Calculated properties

| Crystal | Symmetry | Case | Method | Remark | Result |
|---|---|---|---|---|---|
| ScPd$_2$ZnGa$_2$ | #164 | - | DFT (r2SCAN) | - | mean Bader basin volume (Sc) 11.2 Å³; mean Bader basin volume (Pd) 20.1 Å³; mean Bader basin volume (Zn) 13.3 Å³; mean Bader basin volume (Ga) 15.7 Å³ |
| Ta$_3$AlC$_2$ MAX phase | - | p-type carriers | r2SCAN+SOC | The undoped crystal's own electrons and holes change the coefficient by 10 μV/K or more up to 10²⁰ per cm³ at 300 K, up to 10²¹ at 600 K and up to 10²¹ at 900 K, and the second set's often at heavier doping and lower temperature too. Those values, of which some even have their sign reversed, hang on the overlap, and on giving electrons and holes the same relaxation time. r2SCAN can close a real gap. HSE06 gives these bands no gap | Seebeck coefficient at 900 K (doping 1e+18 per cm³) -14 μV/K; Seebeck coefficient at 900 K (doping 1e+19 per cm³) -13 μV/K; Seebeck coefficient at 900 K (doping 1e+21 per cm³) 66 μV/K |